At the r2SCAN+rVV10 level, LiCuIn₂Se₄ in I4̄ shows a number of electrons in occupied 3d states per Cu atom of 9.8, a normalized first moment of the occupied Cu 3d projected density of states about the VBM of -1.30 eV, a number of electrons in occupied 5s states per In atom of 1.0, a normalized first moment of the occupied In 5s projected density of states about the VBM of -6.37 eV, a number of electrons in occupied 5p states per In atom of 1.6 and a number of electrons in occupied 4p states per Se atom of 4.7.
According to r2SCAN+rVV10, Cs₃Pu₂Br₅Cl₂ in I4/mmm has a V/N of 40.4 Å^3/atom.